Simulation summary

With r2SCAN, we obtain for SrMg2Ga2N4 (space group Cm, monoclinic) (remark: signs depend on the cell's orientation) a piezoelectric matrix element d11 (strain-charge form) of -4.0 pC/N, a piezoelectric matrix element d12 (strain-charge form) of 0.7 pC/N, a piezoelectric matrix element d13 (strain-charge form) of 2.0 pC/N, a piezoelectric matrix element d15 (strain-charge form) of -1.7 pC/N, a piezoelectric matrix element d24 (strain-charge form) of -0.2 pC/N and a piezoelectric matrix element d26 (strain-charge form) of -2.4 pC/N.
With r2SCAN+rVV10 and r2SCAN, we obtain for ordered Mg0.25Cd0.75Te (space group P-43m, cubic) (remark: signs depend on the cell's orientation) a piezoelectric matrix element d14 (strain-charge form) of 5.7 pC/N.
With r2SCAN, we obtain for magnesium monosulfide (space group R3m, rhombohedral) (remark: signs depend on the cell's orientation) a piezoelectric matrix element d15 (strain-charge form) of -9.1 pC/N, a piezoelectric matrix element d22 (strain-charge form) of 1.3 pC/N, a piezoelectric matrix element d31 (strain-charge form) of -4.4 pC/N and a piezoelectric matrix element d33 (strain-charge form) of 9.3 pC/N.
Calculations on Cu2CoSiS4 (space group I-42m) with r2SCAN and PBEsol+U (remark: signs depend on the cell's orientation) yield a piezoelectric matrix element d14 (strain-charge form) of 4.1 pC/N and a piezoelectric matrix element d36 (strain-charge form) of -0.1 pC/N.